compound & space group & case & experiment & functional & remark & result \\
\hline
Ge$_6$S$_5$Se & No. 164 & - & - & PET-OMAD-S (machine-learned potential) & - & compression modulus 70 GPa \\
Cs$_2$AuSbBr$_6$ & No. 225 & - & - & r2SCAN+rVV10 & - & net magnetic moment μ 0.00 Bohr magnetons per atom \\
RbAs4O6Br & R3m & - & - & HSE06 & - & calculated band gap E$_g$ 4.33 eV \\
CaPb$_2$Bi$_2$ & No. 164 & - & - & LDA & - & E$_{form}$ -0.25 eV atom⁻¹ \\
Hf$_2$Ni$_2$Bi$_3$ & No. 160 & - & - & r2SCAN & - & mass per unit volume 10.76 g/cm³; cohesive energy of the solid 4.40 eV atom⁻¹; total DOS at the Fermi energy 0.29 per eV per atom \\
TlSe3Cl & P2 & - & - & r2SCAN+rVV10 & - & E$_{form}$ -0.39 eV atom⁻¹ \\
AgAuBr$_4$ & No. 14 & - & - & rev-vdW-DF2 & - & calculated band gap E$_g$ 0.29 eV \\
tetragonal perovskite lead titanate & - & under biaxial strain of +1.6% in the (001) plane & unstrained PbTiO3 (tetragonal perovskite (E2_1), P4mm): a = 3.9, c = 4.14 Å & PBEsol & doubtful & c-axis lattice parameter 4.085 Å; largest Pb–ligand distance in the first coordination shell 2.808 Å; lattice strain perpendicular to the (001) planes -4.075 % \\
Sr$_2$CoH$_6$I & No. 166 & - & - & r2SCAN+rVV10 & - & net magnetic moment μ 0.00 Bohr magnetons per atom \\
NiCuZn & Pmm2 & pair: Cu Ni & - & PET-OMATPES, in a cluster expansion on structures that the potential relaxed and DFT didn't & not scaled to DFT & energy of ordering from an MLFF-trained cluster expansion scaled to density functional theory 30 meV/atom \\
ScAlN2 & R3m & -1.6% uniaxial strain along [1-100] & - & LAK & doubtful: the k-points may have missed a band edge, or a crossing of bands & m$_e$* 1.61 mₑ \\
Sr2UN3Br & P21/c & - & - & HSE06 & - & calculated band gap E$_g$ 2.41 eV \\